DFT results

Within r2SCAN, Al1 N2 Sc1 [P3m1, No. 156] ((0001) biaxial strain, ε = -1.2%) is found to have a calculated bandgap of 3.54 eV.

Within HSE06, Hg1 O2 Tl2 [I4/mmm, No. 139] is found to have a calculated bandgap of 1.00 eV.